DFT results

[r2SCAN+U] Pb2V3O9 (space group Cc, No. 9): minimum vanadium–oxygen bond distance d_min = 1.65 Å, minimum lead–oxygen bond distance d_min = 2.39 Å
[r2SCAN] Hf2Fe5AlB2 (space group P4/mbm): plasma energy = 3.12 eV, root mean square (RMS) electron velocity on the Fermi surface = 2.67 ×10⁵ m/s, interconnect figure of merit ρλ = 16.9 ×10⁻¹⁶ Ω m², minimum plasma frequency = 1.73 eV, largest principal plasma frequency = 4.82 eV, ρλ product along the best axis = 7.99 ×10⁻¹⁶ Ω m²